DFT results

Calculations on BeGa7Al7PbAs16 in C2, No. 5 with HSE06 yield a conventional cell volume (Z = 2) of 1472 Å³.